r2SCAN+D4 gives PtGe2Te2I2Cl2 (P-3m1, #164) a total magnetic moment per atom of 0.0 μ_B/atom.
r2SCAN+rVV10 predicts that CsPu2Br6 (C2/m) has a ΔE_f of -1.9 eV per atom.
r2SCAN shifted to the HSE06 gap predicts that LiBaInF6 (P-31c, #163) has a refractive index at 589 nm (E ⊥ c) of 1.45 and a refractive index n in the crystallographic c direction at λ = 589 nm of 1.46.
In experiments on MnBiO3 (monoclinic perovskite, C2), the ordered moment is 3.2 μB (for Mn, 20 K, neutron powder diffraction). r2SCAN+SOC gives MnBiO3 (Pm-3m) an electronic density of states near the Fermi level (within about 0.2 eV) of 0.255 states/eV per atom, a largest on-site spin moment of 3.574 Bohr magnetons and a largest single-atom μ_orb (magnitude) of 0.017 Bohr magnetons.